Simulation summary

Calculations on ScHf3Se8 (scandium hafnium selenide) [C2/m] with r²SCAN+rVV10 yield a monolayer thickness between outermost atomic centers of 3.18 Å, an interlayer spacing in the crystal of 6.23 Å and a closest interlayer contact distance of 3.78 Å.